- LiNbO₂ [#160], conduction electrons: HSE06 with spin–orbit coupling absolute Seebeck coefficient S(T = 600 K) at doping level N = 1e+18 cm⁻³ -814 uV/K, absolute Seebeck coefficient S(T = 600 K) at doping level N = 1e+19 cm⁻³ -616 uV/K, absolute Seebeck coefficient S(T = 600 K) at doping level N = 1e+20 cm⁻³ -418 uV/K, absolute Seebeck coefficient S(T = 600 K) at doping level N = 1e+21 cm⁻³ -224 uV/K
- Sc3MgPd12 [P4/mmm]: r²SCAN calculated E_gap 0.0 eV